DFT results

formula; symmetry; theory; result
La5Sn3O; P63/mcm; r²SCAN; "lanthanum 5d density of states at the Fermi energy per eV per lanthanum atom 0.69; lanthanum 4f density of states at the Fermi energy per eV per lanthanum atom 0.051; tin 5s density of states at the Fermi energy per eV per tin atom 0.005; tin 5p density of states at the Fermi energy per eV per tin atom 0.095; oxygen 2p density of states at the Fermi energy per eV per oxygen atom 0.029"
V2MoMnB4; Pmm2; r²SCAN; "vanadium 3d density of states at the Fermi energy per eV per vanadium atom 0.71; molybdenum 4d density of states at the Fermi energy per eV per molybdenum atom 0.48; manganese 3d density of states at the Fermi energy per eV per manganese atom 0.45; boron 2p density of states at the Fermi energy per eV per boron atom 0.051"
Sc3MgCo8; R3m; r²SCAN; "scandium 3d density of states at the Fermi energy per eV per scandium atom 0.47; cobalt 3d density of states at the Fermi energy per eV per cobalt atom 1.23"
barringerite (diiron phosphide); -; r²SCAN; "iron 3d density of states at the Fermi energy per eV per iron atom 0.61; phosphorus 3p density of states at the Fermi energy per eV per phosphorus atom 0.059"
Ta2Pd9Cu; P4/mmm; r²SCAN; "tantalum 5d density of states at the Fermi energy per eV per tantalum atom 0.38; palladium 4d density of states at the Fermi energy per eV per palladium atom 0.12; copper 3d density of states at the Fermi energy per eV per copper atom 0.38"
La2PtAuGe4; Amm2; r²SCAN; "lanthanum 5d density of states at the Fermi energy per eV per lanthanum atom 0.42; lanthanum 4f density of states at the Fermi energy per eV per lanthanum atom 0.10; platinum 5d density of states at the Fermi energy per eV per platinum atom 0.22; gold 5d density of states at the Fermi energy per eV per gold atom 0.10; germanium 4s density of states at the Fermi energy per eV per germanium atom 0.049; germanium 4p density of states at the Fermi energy per eV per germanium atom 0.26"
Ti3MoAu; Cmcm; r²SCAN; "titanium 3d density of states at the Fermi energy per eV per titanium atom 0.70; molybdenum 4d density of states at the Fermi energy per eV per molybdenum atom 0.40; gold 5d density of states at the Fermi energy per eV per gold atom 0.21"
Zr5Nb; Cmmm; r²SCAN; "zirconium 4d density of states at the Fermi energy per eV per zirconium atom 1.26; niobium 4d density of states at the Fermi energy per eV per niobium atom 1.72"